In the lab, CdTe (F-43m) shows a bulk modulus of 42 GPa (cubic ZnS type, mean cation polyhedral modulus, equals crystal's by symmetry). According to PBEsol, zinc-blende CdTe has an incompressibility of 41 GPa. According to r2SCAN, BaBeO2 (barium beryllium oxide) [Cmce] has an E_f of -2.9 eV per atom. According to HSE06, Ba2SF2 [P-3m1] has a calculated band gap of 4.5 eV. At the r2SCAN level, CaLaAl2Si2 [P-6m2] shows a magnetic moment of 0.0 μB/atom. According to r2SCAN+rVV10, AlCrO4H2 [P-3m1] has a calculated minimum vertical gap between the valence and conduction bands of 3.27 eV. According to r2SCAN+rVV10, ordered InSe0.5S0.5 [R3m] has an E_f of -0.7 eV per atom. According to r2SCAN with the coupling to phonons, intermetallic Cs4Au7Sn2 [R-3m] has a γ (r2SCAN) of 10.49 mJ/(mol K²). At the PBE level, LaPdAuInSn [P4/nmm] shows a ρ of 9.36 g/cm³, a formation energy ΔE_cp relative to the most competing phases of 12 meV atom⁻¹, a cohesive energy E_c of 4.01 eV per atom and a DOS at E_F of 0.62 per eV per atom.